{"formula": "TiSnO4", "sg": "I-4m2", "xc": "r²SCAN", "remark": "signs depend on the cell's orientation", "SHG coefficient d31 [pm/V]": -9.08}
{"formula": "Ca4O20Si4SnTi3", "sg": "P-1", "xc": "r²SCAN", "shear modulus [GPa]": 70, "elastic modulus [GPa]": 178}